Simulation summary

| compound | space group | system | method | c-axis lattice thermal conductivity at room temperature from the Boltzmann transport equation with r2SCAN [W/(m K)] |
|---|---|---|---|---|
| AlS | Imm2 | temperature: 300 | r2SCAN | 15.55 |
| GaBe2CuTe4 | I-4, tetragonal | temperature: 300 | r2SCAN+rVV10 | 17.83 |
| MgGeF6 | R-3, rhombohedral | temperature: 300 | r2SCAN | 9.52 |
| Be3GePN5 | P1 | temperature: 300 | r2SCAN | 69.18 |